Within PBE+U, Ca2YMn3O8 (P4/mmm) is found to have a conventional cell volume of 174.3 Å³, a number of atoms in the cell of 14 and a volume per atom of 12.45 Å³.

Within r2SCAN+rVV10, 1T-HfS2 is found to have a conventional cell volume of 66.78 Å³ and a number of formula units Z of 1.

Within Stillinger-Weber (force field), Hg5ZnSe5Te (P3) is found to have a conventional cell volume of 336.1 Å³, a number of formula units Z of 1 and a volume per atom of 28.01 Å³.

LiFeGeO4 (Pnma) was studied in r2SCAN+U, where its conventional cell volume equals 294.0 Å³ and its number of formula units Z equals 4.

Within DFT (r2SCAN), VWMoSi6 (Fmm2) is found to have a conventional cell volume of 473.0 Å³ and a number of formula units Z of 4.

Within DFT (PBEsol), CsGaSbH (P3m1) is found to have a conventional cell volume (4 atoms) of 109.7 Å³ and a volume per atom of 27.42 Å³.

Ca4BiTe2I (I4/mmm) was studied in vdW-DF-cx, where its conventional cell volume (Z = 2) equals 519.1 Å³.

Within PBE+D3(BJ), WMo2ReS8 (P-6m2) is found to have a conventional cell volume of 206.1 Å³, a number of formula units Z of 1 and a volume per atom of 17.18 Å³.

Within vdW-DF2, Al6N5As (R3) is found to have a conventional cell volume (hexagonal axes) of 457.5 Å³, a number of atoms in the cell of 36 and a volume per atom of 12.71 Å³.

V3PtRh4 (Amm2) was studied in MACE-MPA-0 (machine-learned potential), where its conventional cell volume equals 224.0 Å³, its number of atoms in the cell equals 16 and its volume per atom equals 14.00 Å³.

tetrarooseveltite (BiAsO4) was studied in r2SCAN+D4, where its conventional cell volume (Z = 4) equals 301.2 Å³ and its volume per atom equals 12.55 Å³.

Within DFT (r2SCAN), Li2MgPd2 (P-3m1) is found to have a conventional cell volume of 88.00 Å³ and a number of atoms in the cell of 5.

Re2Ni3Si (P6_3/mmc) was studied in DFT (r2SCAN), where its conventional cell volume equals 138.8 Å³ and its number of atoms in the cell equals 12.

Within PET-OMat-S+D3(BJ) (machine-learned potential), ScSb3Se4Te2 (Cm) is found to have a conventional cell volume (Z = 2) of 544.0 Å³ and a volume per atom of 27.20 Å³.

Within DFT (r2SCAN), Fe2Ni6Ge (C2/m) is found to have a conventional cell volume (Z = 2) of 200.7 Å³.

Pt2SnGe2 (P6_3/mmc) was studied in DFT (r2SCAN), where its conventional cell volume equals 189.2 Å³ and its number of formula units Z equals 2.

YCu2BS4 (Ama2) was studied in DFT (PBE), where its conventional cell volume (32 atoms) equals 545.6 Å³.

Within DFT-LDA, GaAlN2 (R-3m) is found to have a conventional cell volume (hexagonal axes) of 103.0 Å³ and a number of formula units Z of 3.

Rb2Sr(SeO4)2 (R-3m) was studied in DFT (r2SCAN), where its conventional cell volume (hexagonal axes, Z = 3) equals 631.8 Å³.

Within AM05, rock-salt CdTe (Fm-3m) is found to have a conventional cell volume (Z = 4) of 217.7 Å³.

Mg2Ni2Al (Immm) was studied in DFT (PBEsol), where its conventional cell volume (Z = 2) equals 150.6 Å³.

Within MACE-MPA-0 (machine-learned potential), MnFe3Co10 (Pm) is found to have a conventional cell volume of 155.5 Å³ and a number of formula units Z of 1.

Within DFT (r2SCAN), Li2MgPdO3 (Pmmn) is found to have a conventional cell volume of 143.1 Å³ and a number of formula units Z of 2.

Ni2Rh7 (P-31m) was studied in DFT (r2SCAN), where its conventional cell volume equals 118.8 Å³ and its number of atoms in the cell equals 9.

YAuF6 (P4/mnc) was studied in r2SCAN+rVV10, where its conventional cell volume (32 atoms) equals 452.8 Å³.

ordered Ge0.25Sn0.75O2 (P-4m2) was studied in DFT (PBEsol), where its conventional cell volume equals 319.5 Å³ and its number of atoms in the cell equals 12.

SnBi2Te4 (I-4m2) was studied in GFN1-xTB (tight binding), where its conventional cell volume equals 424.3 Å³, its number of formula units Z equals 2 and its volume per atom equals 30.31 Å³.

CsPdC2N2Br (I4/mmm) was studied in DFT (PBEsol), where its conventional cell volume (28 atoms) equals 690.5 Å³ and its volume per atom equals 24.66 Å³.

Within r2SCAN+rVV10, NaLaSe2 (I41/amd) is found to have a conventional cell volume of 448.3 Å³ and a number of atoms in the cell of 16.

Within DFT (PBEsol), ZrWC (P-62m) is found to have a conventional cell volume of 118.5 Å³, a number of atoms in the cell of 9 and a volume per atom of 13.16 Å³.

CsPF6 (R-3m) was studied in DFT (r2SCAN), where its conventional cell volume (hexagonal axes, 24 atoms) equals 404.4 Å³ and its volume per atom equals 16.85 Å³.

Within DFT (r2SCAN), AgP8I (Pm) is found to have a conventional cell volume (10 atoms) of 286.3 Å³.